marcasite iron(II) disulfide (space group Pnnm), at 15 GPa
functional: GGA-PBEsol
longest distance from Fe to its first shell of neighbours: 2.163 Å
change in volume: -7.027 %